hexagonal Ti6RhP2 (P-62m) was studied in DFT-r2SCAN, where its bulk modulus equals 159 GPa. Cr5NiSe8 (P2/m) was studied in PET-OMat-S (machine-learned potential), where its bulk modulus equals 59 GPa.